Calculated properties

Formula & Space group & Case & Theory & Result & experiment \\
\hline
In1 Sb1 Te4 & C2/m & - & hybrid DFT (HSE06) & computed E$_g$ (with SOC) 0.00 eV & - \\
Ba2 Cu1 Pt4 Sb3 & P$\bar{4}$m2 & - & DFT (r2SCAN) & computed E$_g$ (with SOC) 0.00 eV & - \\
Co4 Hf2 P3 & P$\bar{6}$2m & - & DFT (r2SCAN) & computed E$_g$ (with SOC) 0.00 eV & - \\
Al2 Pt9 Sb1 & P4/mmm & - & DFT (r2SCAN) & computed E$_g$ (with SOC) 0.00 eV & - \\
As1 Ca1 Ir2 Si1 & P4/nmm & - & DFT (r2SCAN) & computed E$_g$ (with SOC) 0.00 eV & - \\
C1 Sb1 Y3 & Cmmm & - & DFT (r2SCAN) & computed E$_g$ (with SOC) 0.00 eV & - \\
Ca1 Pt1 Y1 & Pnma & - & DFT (r2SCAN) & computed E$_g$ (with SOC) 0.00 eV & - \\
Au1 Pd3 Ti1 & P$\bar{1}$ & - & DFT (r2SCAN) & computed E$_g$ (with SOC) 0.00 eV & - \\
As4 Hf2 Ni3 Pd1 Zr1 & Pm & - & hybrid DFT (HSE06) & computed E$_g$ (with SOC) 0.00 eV & - \\
Tl4Y3UTe8 & R-3m & - & r²SCAN+rVV10 & computed E$_g$ (with SOC) 0.43 eV & - \\
Au1 In1 & P6$_3$/mmc & - & DFT (r2SCAN) & computed E$_g$ (with SOC) 0.00 eV & Au1 In1 (phase not stated): band gap = 0 eV (a metal, no gap) \\
Mg4Au5Al & P4/mmm & - & DFT (r2SCAN) & computed E$_g$ (with SOC) 0.00 eV & - \\
NiGeTe & P21/c & - & DFT (r2SCAN) & computed E$_g$ (with SOC) 0.00 eV & - \\
Mg5HgBr12 & C2/m & - & r²SCAN+rVV10 & computed E$_g$ (with SOC) 3.04 eV & - \\
IrAuSb4 & P21/c & - & hybrid DFT (HSE06) & computed E$_g$ (with SOC) 0.00 eV & - \\
Y1.5In4.5WO12 & R-3 & random alloy & hybrid DFT (HSE06) & computed E$_g$ (with SOC) 3.99 eV & - \\
cobalt(II) telluride & P6$_3$/mmc & - & DFT (r2SCAN) & computed E$_g$ (with SOC) 0.00 eV & - \\
ZnSn(Sb$_{1-x}$As$_x$)$_2$ (x = 0.896) & I$\bar{4}$2d & random alloy & hybrid DFT (HSE06) & computed E$_g$ (with SOC) 0.56 eV; computed band-gap bowing 0.76 eV & - \\
Mg1 Pu1 S2 & P$\bar{3}$m1 & - & DFT (r2SCAN) & computed E$_g$ (with SOC) 0.09 eV & - \\
Ag1 Pd2 Pt1 & R3m & - & DFT (r2SCAN) & computed E$_g$ (with SOC) 0.00 eV & - \\
Au1 Ba1 Sr2 & R$\bar{3}$m & - & DFT (r2SCAN) & computed E$_g$ (with SOC) 0.00 eV & - \\
Ba2 In1 O6 Sn1 & Fm$\bar{3}$m & - & DFT (r2SCAN) & computed E$_g$ (with SOC) 0.00 eV & - \\
Pt3In2Sb & Cmcm & - & DFT (r2SCAN) & computed E$_g$ (with SOC) 0.00 eV & - \\
Zr4PtCu3 & Pmm2 & - & DFT (r2SCAN) & computed E$_g$ (with SOC) 0.00 eV & - \\